Within r²SCAN, Ni₄Ir₃Zn [C2/m] is found to have a mean Bader charge on nickel atoms of 0.17 e, a mean Bader charge on iridium atoms of -0.41 e and a mean Bader charge on zinc atoms of 0.57 e.
Within r²SCAN, Sc₃Co₂Si₇ [Cmmm] is found to have a mean Bader charge on scandium atoms of 1.54 e, a mean Bader charge on cobalt atoms of -1.45 e and a mean Bader charge on silicon atoms of -0.24 e.
EuMg₂ [P6₃/mmc] was studied in r²SCAN, where its mean Bader charge on europium atoms equals 0.92 e and its mean Bader charge on magnesium atoms equals -0.46 e.
Within r²SCAN, CaAg₂IrF₈ [P2/m] is found to have a mean Bader charge on silver atoms of 0.89 e, a mean Bader charge on calcium atoms of 1.71 e, a mean Bader charge on iridium atoms of 2.03 e and a mean Bader charge on fluorine atoms of -0.69 e.